First-principles data

Calculations on NiPtCo5Fe5 (Imm2) with PBEsol yield a cell volume per atom of 11.3 Å3/atom.
Calculations on the (10-10) facet of AgZr2Sc6 (P-62m) (14.6 Å slab) with BEEF-vdW yield a work function Φ of 3.72 eV.
Calculations on Ga6CaTe10 (C2) with r2SCAN+rVV10 yield a Vzz(Ca) of -1.12 ×10²¹ V/m², a η of the EFG at Ca of 0.60, a Ca quadrupolar coupling constant CQ (absolute value) of 1.10 MHz and a highest nuclear quadrupole resonance frequency of calcium of 0.227 MHz.
With PBEsol, we obtain for Al2InZnSr (Imm2) a lowest Γ-point phonon frequency excluding acoustic modes (imaginary reported as negative) of 86.92 cm⁻¹, an electron-phonon coupling constant λ of 0.223 and a 300 K electron mean free path of 19.55 nm.
With r2SCAN+U, we obtain for O3-type CrNaO2 an E_f of -2.27 eV/atom. Measurements on CrNaO2 (R-3m) find a formation enthalpy of -208.9 kcal/mol (298 K).
Calculations on Ba3ReO5Cl2 (Cmcm) with r2SCAN yield a c-axis hole mass mh,c of 12 m_0.
Calculations on interstitial Li in ferroelectric LiNbO3 (R3c) (in the growth that favours it most) with r2SCAN with HSE06 band edges (remark: further charges may be stable) yield a defect formation energy with EF halfway between the VBM and CBM of -0.65 eV.
With r2SCAN, we obtain for the XPS Rh 3d signal of RhScSr3O6 (R-3c) (reference: rhodium, in space group 225) a binding energy with respect to the top of the valence band of 308.62 eV, a core-level binding energy shift of 1.42 eV, a ΔBE (initial-state contribution) of -0.41 eV and a final-state contribution to the core-level shift of 1.83 eV.
Calculations on amorphous indium-germanium-tellurium (5 at.% In, 23 at.% Ge and 72 at.% Te) with r2SCAN+rVV10 (remark: a learned potential made the glass; this method failed its lab check; its conductivities tend to be low) yield an Allen–Feldman thermal conductivity κAF at T = 100 K of 0.120 W/m-K, an Allen–Feldman thermal conductivity κAF at T = 150 K of 0.124 W/m-K, an Allen–Feldman thermal conductivity κAF at T = 200 K of 0.126 W/m-K, an Allen–Feldman thermal conductivity κAF at T = 250 K of 0.127 W/m-K, an Allen–Feldman thermal conductivity κAF at T = 400 K of 0.128 W/m-K and an Allen–Feldman thermal conductivity κAF at T = 500 K of 0.128 W/m-K.
Calculations on Cu2ZrTe3 (P21/m) with rVV10 yield a lowest Γ-point phonon frequency excluding acoustic modes (imaginary reported as negative) of 36.96 cm⁻¹.
With r2SCAN, we obtain for Ir2Sc3YMg4 (Amm2) (ε_biax = -0.75% in the (010) plane) a strain energy per atom of 0.425 meV/atom and an average in-plane stress (tensile positive) of -0.469 GPa.
With r2SCAN shifted to the HSE06 gap, we obtain for LaBaON (Pmc2_1) a calculated absorption onset relative to the band gap of 0.84 eV, a photon energy at which the direct absorption coefficient reaches 10 μm⁻¹ of 3.28 eV, a direct optical absorption coefficient α at λ = 589 nm of 0.00 per μm and an ideal solar cell efficiency for a 0.5 μm thick absorber with direct absorption only of 8.0 %.
Calculations on NbTi3N4 (I4/mmm) with r2SCAN, harmonic yield a min ω_opt(Γ) (r2SCAN, < 0 if imaginary) of 175 cm⁻¹, a r2SCAN frequency of the highest-lying Γ phonon before the LO-TO correction of 578 cm⁻¹, a lowest wavenumber of the cell-doubling phonons calculated with r2SCAN (negative if imaginary) of 138 cm⁻¹, a softest unstable phonon frequency calculated with the r2SCAN functional (negative, or 0 if there is none) of 0 cm⁻¹, a maximum phonon frequency (r2SCAN) of 641 cm⁻¹ and a mean vibrational frequency from the r²SCAN functional of 367 cm⁻¹.
With r2SCAN, we obtain for Ca4YAu5 (P4/mmm) a DOS(EF) (with SOC) of 0.60 per eV per atom.
With r2SCAN+rVV10, we obtain for Pm-3m YB6(111) on P63/mmc Ru(0001) a W_sep of 3.48 J m-2, a minimum distance across the interface d_min of 2.13 Å and a work function of YB6 minus that of Ru of -0.790 eV.
Calculations on LaLuGeN2O2 (P3m1) with PBEsol yield an a of 3.800 Å, a cell parameter along the c axis of 9.071 Å, a density of 6.537 g/cm^3 and a mean distance to the closest neighbouring atom of 2.004 Å.
Calculations on Co2FeW (P4/mmm) with r2SCAN yield a reflectance at a wavelength of 450 nm of 61 %, a reflectance at a wavelength of 550 nm of 66 %, a reflectance at a wavelength of 633 nm of 66 % and a reflectance at a wavelength of 650 nm of 66 %.
Calculations on Ba5GeO4Br6 (C2/c) with r2SCAN+rVV10 yield a Vzz(Ge) of -3.83 ×10²¹ V/m², a η of the EFG at Ge of 0.09, a Ge quadrupolar coupling constant CQ (absolute value) of 18.2 MHz and a highest nuclear quadrupole resonance frequency of germanium of 3.03 MHz.
Calculations on migration of the oxygen vacancy in ScY3O6 (Ia-3) (ion charge: -2, path: the easiest) with HSE06 on a learned potential's paths yield a migration energy of 1.00 eV.
With BLYP, we obtain for the (100) facet of ordered BaSe0.5Te0.5 (Pmmn) (11.9 Å slab) (remark: doubtful: it includes the strain energy of another functional's geometry) an E_surf of 0.47 J m-2.
With r2SCAN+rVV10, we obtain for AgP3S6 (P2/c) an energy above the convex hull of 44 meV/atom, a crystal binding energy relative to isolated atoms of 3.42 eV/atom and a density of 3.02 g/cm^3.
Calculations on Bi2Ag2La (Cmcm) with r2SCAN+rVV10 yield a reflectance at a wavelength of 450 nm of 53 %, a reflectance at a wavelength of 550 nm of 50 %, a reflectance at a wavelength of 633 nm of 49 % and a reflectance at a wavelength of 650 nm of 50 %.
Calculations on ZnGeF6 (P-31c) (T = 300 K) with r2SCAN yield a frequency at which the normalised accumulated lattice thermal conductivity reaches 50% of 58 cm⁻¹ and a frequency at which the normalised accumulated lattice thermal conductivity reaches 90% of 159 cm⁻¹.
With r2SCAN, we obtain for Hf2Sn4Ta2O13 (P1) a density of 7.52 g/cm^3.
Calculations on C11H9Br3Cu2N2O2 (P-1) with r2SCAN+rVV10 shifted to the HSE06 gap yield a photon energy at which the direct absorption coefficient reaches 1 μm⁻¹ of 3.10 eV, a calculated absorption onset relative to the band gap of 0.18 eV, a photon energy at which the direct absorption coefficient reaches 10 μm⁻¹ of 4.42 eV, a direct optical absorption coefficient α at λ = 589 nm of 0.00 per μm and an ideal solar cell efficiency for a 0.5 μm thick absorber with direct absorption only of 2.6 %.
With r2SCAN, we obtain for HfNbCAs (P63mc) a ρλ figure of merit along the worst transport axis of 50.2 ×10⁻¹⁶ Ω m².
With r2SCAN, we obtain for Au3Ni2La (Imm2) a first-neighbor distance r(Ni–Ni) of 2.59 Å, a closest Ni–Au contact distance of 2.60 Å and a closest La–Ni contact distance of 3.02 Å.
With r2SCAN+rVV10, we obtain for DyTbK2Se4 (P2/m) (remark: 4f levels left out) an energy above the convex hull of 0.0 meV/atom and a density of 5.21 g/cm^3.
With r2SCAN+rVV10, we obtain for Ga2SeS (P-3m1) (at 600 K) a cutoff frequency for 50% of the phonon heat transport in 100 nm grains of 73 cm⁻¹ and a cutoff frequency for 90% of the phonon heat transport in 100 nm grains of 123 cm⁻¹.
Calculations on L12 Pd3Cr (under +4.5% shear between [110] and [001]) with mBEEF (remark: not the ground state) yield a magnetization M of 0.81 μB/atom.
With r2SCAN, we obtain for AlGa2Zr2 (P4/mbm) a real part ε1 of the complex permittivity for 633 nm light of 6.5 and an imaginary part of the dielectric function at 633 nm of 22.
With r2SCAN+SOC, we obtain for Sn2Al3FeY3 (P-62m) a magnetocrystalline anisotropy constant of 0.039 MJ/m³ and a magnetic anisotropy energy (MAE) of 0.048 meV per magnetic atom.